DFT results

DFT-PBEsol predicts that MgB2Se4 (I4/m) has a θD from elastic constants of 275.8 K.
DFT-r2SCAN predicts that Ta3Au (P4/mmm) has a θD from elastic constants of 241.3 K.
DFT-r2SCAN predicts that MgCdHg2Te4 (R3m) has a θD from elastic constants of 152.7 K.
DFT-PBEsol gives TaMoW6 (Cmmm) a θD from elastic constants of 378.1 K.